Simulation summary

When Cu5Zn3 (space group Cmmm) is calculated with r²SCAN, the interband imaginary permittivity ε″ at 3 eV is 10 and the interband imaginary permittivity ε″ at 5 eV is 5.8.